Simulation summary

We ran DFT (PBE) on YBi2O4F (space group No. 123) (remark: doubtful) and found that its harmonic average of the effective mass of holes over crystal directions is 1.054 mₑ.
When wurtzite MgSe (-1% biaxial strain in the (0001) plane) is calculated with DFT (PBE), the harmonic average of the effective mass of holes over crystal directions is 0.566 mₑ, the strain energy per atom is 1.213 meV atom⁻¹ and the mean in-plane normal stress in the tension-positive convention is -0.728 GPa.
When RbBiS2 (space group R-3m) is calculated with DFT (PBE) (remark: doubtful), the harmonic average of the effective mass of holes over crystal directions is 0.840 mₑ.
When HT-clinoenstatite MgSiO3 (-0.5% biaxial strain in the (010) plane) is calculated with DFT (PBE) (remark: doubtful), the harmonic average of the effective mass of holes over crystal directions is 2.857 mₑ.
We ran DFT (PBE) on KAu3S2 (space group No. 12) (+1.5% uniaxial strain along [001]) (remark: doubtful: it relaxed to a cell whose proportions differ from the given one's by over 8%) and found that its harmonic average of the effective mass of holes over crystal directions is 2.057 mₑ, its strain energy per atom is 0.179 meV atom⁻¹ and its uniaxial stress (tension positive) is 0.142 GPa.
When K2CdCl4 (space group No. 139) is calculated with DFT (PBEsol) (remark: doubtful), the harmonic average of the effective mass of holes over crystal directions is 0.734 mₑ.
When cubic BaF2 (space group Fm-3m) is calculated with DFT (PBE) (remark: doubtful), the harmonic average of the effective mass of holes over crystal directions is 3.917 mₑ.
When Na8S3O (space group Pm-3m) is calculated with DFT (PBE) (remark: doubtful), the harmonic average of the effective mass of holes over crystal directions is 1.226 mₑ.